DFT results

Calculations on OsNaKBr6 (space group P-31c) with HSE06 yield a computed minimum direct band gap of 1.51 eV.

Calculations on a Sn/Ga2AsP(110) stack with r2SCAN with HSE06 band edges (remark: this method failed a lab check: a barrier's change between two contacts on one III–V crystal; this method failed a lab check: a barrier's change between two nitrides or other such compounds on Si or Ge) yield an n-type Schottky barrier height of 1.08 eV and a p-type Schottky barrier height of 0.72 eV.

Calculations on Sn4CdSeTe4 (space group I4mm) with r2SCAN yield a lowest zone-centre optic mode frequency (negative when imaginary) of -74.59 cm^-1.

Calculations on Ag2Pd3Mg (space group P-3m1) with HSEsol yield a computed E_gap of 0.00 eV.

With HSE06, we obtain for BaLaMnF7 (space group P21/c) (remark: the magnetic order is undecided) a largest atomic magnetic moment of 4.25 μ_B, a saturation magnetization of 0.39 T and a lowest energy among non-FM spin configurations, referenced to FM of 0.0 meV per magnetic atom.

With r2SCAN+rVV10, we obtain for VNiCs2Se4 (space group C2/c) a computed minimum direct band gap of 0.62 eV.

With r2SCAN+U, we obtain for the (011) Ni2La2O5 surface (space group C2/c) (terminated by O over 2 O, from the bulk band edges) a surface IP of 5.07 eV.

Calculations on Cd2MgSe3 (space group Imm2) with r2SCAN+rVV10 yield a bulk modulus of 53 GPa.

Calculations on BiSmNa2S4 (space group P2/m) with r2SCAN shifted to the HSE06 gap (remark: 4f levels left out) yield a direct optical absorption onset E_onset at 1 μm⁻¹ of 3.02 eV, a computed absorption onset energy minus bandgap of 0.36 eV, a direct optical absorption onset E_onset at 10 μm⁻¹ of 3.62 eV, an α_direct at λ = 589 nm of 0.00 per μm and an ideal solar cell efficiency η (thickness L = 0.5 μm, direct absorption) of 4.1 %.

Calculations on ordered Al0.25Ga0.75N (space group P-43m) with PBEsol yield a bulk modulus of 192 GPa.

Calculations on PdCo4Ta (space group F-43m) with r2SCAN yield a Co–Co nearest-neighbor distance of 2.35 Å, a shortest Ta–Co distance of 2.77 Å and a shortest Co–Pd distance of 2.78 Å.

Calculations on siderite (iron carbonate) with r2SCAN+rVV10, with HSE06's ε∞ yield a static relative permittivity of 7.8. When FeCO3 (R-3c) is measured, the static permittivity is 6.78 (siderite, natural mineral).

With PBEsol, we obtain for CuRhCa3 (space group P21/m) ((100) biaxial strain, ε = -1.6%) a computed E_gap of 0.00 eV.

Calculations on CrRbTe2O8 (space group P-3) with HSE06 yield a largest local magnetic moment (spin contribution) of 2.847 μ_B.

Calculations on C11H12N4O (space group C2/c) with r2SCAN+rVV10 yield a computed minimum direct band gap of 3.25 eV.

Calculations on Sr2Mg2P3 (space group C2/m) with r2SCAN yield an average atomic basin volume of strontium from Bader analysis of 19.5 Å³, an average atomic basin volume of magnesium from Bader analysis of 6.6 Å³ and an average atomic basin volume of phosphorus from Bader analysis of 38.7 Å³.